ScCl3·6H2O [P21/c] by r²SCAN+rVV10 -> incompressibility 19 GPa
FeNaO₂ [No. 92] by r²SCAN+U with independent particles and r²SCAN+U's gap -> νd 11.4, difference in optical absorption threshold between polarizations 0.04 eV, ε∞ (IPA) 3.65, absorption coefficient at 589 nm 0.00 per μm, photovoltaic efficiency limit for an absorber thickness of 30 nm 0.46 %
ScBaGe [No. 139] by DFT-r2SCAN -> magnetic moment 0.00 μB per atom
CaBaSe₂ [No. 166] by r²SCAN+rVV10 -> E above hull 40 meV per atom, energy of cohesion 4.79 eV atom⁻¹, mass density 4.54 g/cm^3